Computed values

KNa2SbF6 (space group R3); r²SCAN; volume of the conventional unit cell (hexagonal axes, 30 atoms): 459.0 Å³; volume per atom: 15.30 Å³
SrCu4TiO(PO4)4 (space group P4212); r2SCAN+U; volume of the conventional unit cell (54 atoms): 637.2 Å³
SnGe3Se2Te2 (space group R3m); r2SCAN+rVV10; volume of the conventional unit cell (hexagonal axes): 628.0 Å³; number of formula units Z: 3
strontium gold oxide SrAuO2 (space group C2/m); r²SCAN; volume of the conventional unit cell (Z = 4): 253.1 Å³